SCAN+rVV10 gives Hg7Cu in Fmmm an average DOS within approximately ±0.2 eV of the Fermi level of 0.342 states/eV per atom.
optPBE-vdW gives Ta4Si3P in R-3m an average DOS within approximately ±0.2 eV of the Fermi level of 0.399 states/eV per atom.